Calculated properties

[PBEsol] TiNb2Mo3 (Cmmm): volume of the unit cell = 191.6 Å³, number of formula units Z = 2, volume per atom = 15.97 Å³
[r²SCAN] Y3Rh4Ge4 (Immm): volume of the unit cell (22 atoms) = 414.0 Å³, volume per atom = 18.82 Å³
[r²SCAN] Li6Ti12Cu2B32Br (R-3m): volume of the unit cell (hexagonal axes, 159 atoms) = 1609 Å³, volume per atom = 10.12 Å³
[HISS] Na2Al2OSe3 (C2): volume of the unit cell (16 atoms) = 351.4 Å³
[MS2] CsCl-type ruthenium monosilicide: volume of the unit cell = 24.84 Å³, number of formula units Z = 1
[r²SCAN+rVV10] RbCrP2Se3S4 (C2): volume of the unit cell = 564.7 Å³, number of atoms in the cell = 22
[SevenNet-l3i5 (machine-learned potential)] SrMgAgAl2 (Imm2): volume of the unit cell (Z = 2) = 235.1 Å³, volume per atom = 23.51 Å³
[r²SCAN] ZrNbW (Imma): volume of the unit cell = 231.4 Å³, number of atoms in the cell = 12
[r²SCAN] Th3Tl5 (Cmcm): volume of the unit cell = 911.7 Å³, number of atoms in the cell = 32, volume per atom = 28.49 Å³
[PBEsol] Ru3Pd (Pm-3m): volume of the unit cell = 54.33 Å³, number of formula units Z = 1
[MACE-MPA-0 (machine-learned potential)] wurtzite mercury telluride: volume of the unit cell = 148.3 Å³, number of formula units Z = 2
[r²SCAN] Ga4Al3N4As3 (R3m): volume of the unit cell (hexagonal axes, Z = 3) = 657.5 Å³
[PBEsol] Al4Bi2SeS (I-4m2): volume of the unit cell = 350.6 Å³, number of atoms in the cell = 16
[MACE-MPA-0 (machine-learned potential)] Hf3SiO (Cmcm): volume of the unit cell = 317.3 Å³, number of formula units Z = 4
[HSE06] chalcopyrite CuGaS2 (I-42d): volume of the unit cell = 302.2 Å³, number of atoms in the cell = 16
[HSE06] AgBiO2 (P21/m): volume of the unit cell (Z = 2) = 148.3 Å³, volume per atom = 18.54 Å³